DFT results

r2SCAN+rVV10 run on AuF2 (Immm) finished: average volume per atom = 15.4 Å³/atom
MACE-MPA-0+D3(BJ) (machine-learned potential) run on wolframite-type GaO4Ta finished: average volume per atom = 10.8 Å³/atom